Computed values

Task: estimate the PBEsol+DMFT result for Ni2La3N6 (I4/mmm, No. 139) (P = 1.5 GPa).
Answer: electronic specific heat coefficient 9.68 mJ/(mol K²)

Q: What does PBEsol+DMFT give for Mo2Sc2C3 (C2/m, No. 12)?
A: The electronic specific heat coefficient is 6.657 mJ/(mol K²).

Q: What does PBEsol+DMFT give for NiCoCr4B4 (Pmmm, No. 47) (biaxially strained by +1% in the (100) plane)?
A: The electronic specific heat coefficient is 23.72 mJ/(mol K²).

Q: What does PBEsol+DMFT give for TiFe4Zn (F-43m) (+1.6% biaxial strain in the (110) plane, other dimensions held)?
A: The electronic specific heat coefficient is 78.90 mJ/(mol K²).

Task: estimate the PBEsol+DMFT result for Ni2C (Pnnm).
Answer: electronic specific heat coefficient 1.845 mJ/(mol K²)

Task: estimate the PBEsol+DMFT result for Sn4GaZnRh6 (P6/mmm, No. 191).
Answer: electronic specific heat coefficient 22.03 mJ/(mol K²)

Q: What does PBEsol+DMFT give for a (100) film of IrNi4 (about 8 Å thick ({310} on the underlying cubic axes), with Pt for the outermost Ni)?
A: The electronic specific heat coefficient is 45.370 mJ/(mol K²).

Task: estimate the PBEsol+DMFT result for PdPtFeNb (I-4m2, No. 119) (with the lattice vectors of VFePtPd).
Answer: electronic specific heat coefficient 34.324 mJ/(mol K²)

Q: What does PBEsol+DMFT give for Ti3TaN (Pm-3m)?
A: The electronic specific heat coefficient is 7.470 mJ/(mol K²).

Q: What does PBEsol+DMFT give for BaSr2RuSb2O6 (P3m1) (+2% biaxial strain in the (0001) plane)?
A: The electronic specific heat coefficient is 8.38 mJ/(mol K²).

Task: estimate the PBEsol+DMFT result for Ni6IrPt (P4/mmm).
Answer: electronic specific heat coefficient 66.040 mJ/(mol K²)

Task: estimate the PBEsol+DMFT result for Ti4Mn3Pd (P4/mmm).
Answer: electronic specific heat coefficient 28.400 mJ/(mol K²)